DFT results

Crystal  Symmetry  Method  Result
CsKMoBr6  P312  r2SCAN+U+rVV10  hole effective mass mh* in the (001) plane 13 m₀
KGeF3  P2_1/m  r2SCAN+rVV10  mh* along b 1.2 m₀; mh* (∥ a) 2.7 m₀; hole effective mass perpendicular to the ab plane 43 m₀